Simulation summary

Co2In2Si3 (#164)
functional: DFT (r2SCAN)
mean atomic volume: 16 Å^3/atom

In2F3 (#2)
functional: DFT (r2SCAN)
C11: 69.1 GPa
C12: 34.9 GPa
C13: 15.6 GPa
C22: 57.7 GPa
C23: 24.5 GPa
C33: 58.2 GPa

YW4O12 (#69)
functional: hybrid DFT (HSE06)
magnitude of the largest W magnetic moment within atomic spheres: 0.15 μ_B

YIr2Ge2 (#139)
functional: DFT (r2SCAN)
shear modulus: 86.5 GPa
Young modulus: 221 GPa
Poisson ratio (ν): 0.28
ρ: 11.7 g/cm^3
incompressibility K: 166 GPa
universal elastic anisotropy (A_U): 0.13

Zr3Cu2Al7 (#166)
functional: DFT (r2SCAN)
σ_abs/V for a small spherical nanoparticle in water at λ = 400–700 nm: 12 μm²/μm³
σ_abs/V for a small spherical nanoparticle in water at λ = 700–1350 nm: 3.9 μm²/μm³

orthorhombic CaHfO3 (Pnma)
functional: DFT (r2SCAN)
mean force-constant self-term for Ca: 121 N/m
mean force-constant self-term for Hf: 380 N/m
mean force-constant self-term for O: 189 N/m

Tl3PbI5 (#19)
functional: r2SCAN+rVV10
calculated spin-orbit-corrected direct band-gap energy: 2.19 eV

TiSi3C4 (#38), under biaxial strain of +2% in the (001) plane
functional: hybrid DFT (HSE06)
calculated E_gap: 2.3 eV

Cu2Ag3Au4 (#12)
functional: DFT (r2SCAN)
ħω_p (intraband, unscreened): 7.90 eV
unscreened plasma energy (minimum over polarisation directions): 7.38 eV
−Re(ε)/Im(ε) at a wavelength of 633 nm: 3.1
total solar absorptance of an opaque surface: 19 %
daylight transmittance of a 10 nm film: 50 %
hyperbolic spectral bandwidth Δ(ħω): 0.00 eV

AgPbPuO5 (#15)
functional: r2SCAN shifted to the HSE06 gap
refractive index in the long-wavelength limit: 2.43
high-frequency dielectric constant ε_∞: 5.92
n at 589 nm: 3.03
static electronic birefringence: 0.170
birefringence (λ = 589 nm): 0.683
direct absorption edge (α = 1 μm⁻¹): 2.07 eV

HfFe6Ge6 (#191)
functional: DFT (r2SCAN)
linear strain along a (%) per 1% increase in volume: 0.35
axial strain ε_c (%) at a volume strain of 1%: 0.30

Kurrol's salt (NaPO3) (#14)
functional: r2SCAN+SOC
VB spin splitting: 0.00 meV
spin-splitting parameter α of the valence band: 0.00 eV Å
conduction band spin-splitting energy: 0.00 meV
SOC-induced spin-splitting parameter α (conduction band): 0.00 eV Å

LiAuSb (#216)
functional: DFT (r2SCAN)
compression modulus: 62 GPa

HoAu4 (#87)
functional: DFT (r2SCAN)
shear modulus: 31.7 GPa
Young modulus: 87.9 GPa
Poisson ratio (ν): 0.39
ρ: 16.8 g/cm^3
incompressibility K: 130 GPa
universal elastic anisotropy (A_U): 1.4

MnSeO4·5H2O (P-1)
functional: r2SCAN+U+rVV10 shifted to the HSE06 gap
principal index of refraction at λ = 589 nm with vibration direction 37° from c: 1.58
index of refraction at 52° to the b-axis for a wavelength of 589 nm: 1.59
RI at 589 nm (vibration direction 52° from a): 1.60

C13H8Br3CuN2O (#7)
functional: r2SCAN+rVV10 shifted to the HSE06 gap
calculated blueshift of the absorption onset from the bandgap: 0.01 eV
direct absorption edge (α = 10 μm⁻¹): 3.54 eV
589 nm absorption coefficient due to k-conserving transitions: 0.00 per μm
ideal solar cell efficiency for a 0.5 μm thick absorber with direct absorption only: 9.4 %

Pd3Os on amorphous HfO2
functional: r2SCAN with HSE06 band edges
remark: a learned potential made the glass; doubtful
φ_Bp: 3.088 eV

Sn2TeSe3 (Pm)
functional: r2SCAN+rVV10
average frequency weighted by the Sn partial VDOS: 123 cm-1
average frequency weighted by the Te partial VDOS: 104 cm-1
average frequency weighted by the Se partial VDOS: 134 cm-1

M'-YTaO4
functional: DFT (r2SCAN)
compression modulus: 156 GPa

LaMn6GaGe5 (#38)
functional: DFT (r2SCAN)
compression modulus: 74 GPa

Y2CuZnAs2O2 (#115)
functional: DFT (r2SCAN)
mean atomic volume: 17 Å^3/atom

Sr2Mn3As2O2 (#119)
functional: MACE-MPA-0 (machine-learned potential)
mean atomic volume: 20 Å^3/atom

MoMnP (#62)
functional: DFT (r2SCAN)
shear modulus: 107 GPa
Young modulus: 273 GPa
Poisson ratio (ν): 0.27
ρ: 7.92 g/cm^3
incompressibility K: 198 GPa
universal elastic anisotropy (A_U): 0.47

Sr2IrPtGa4 (#38), under biaxial strain of +1.5% in the (001) plane
functional: DFT (r2SCAN)
cell parameter a: 7.494 Å
lattice constant b: 4.221 Å
cell parameter along the c axis: 11.13 Å
ρ: 7.936 g/cm^3
mean nearest-neighbor separation: 2.697 Å
minimum first-shell distance around Ir: 2.567 Å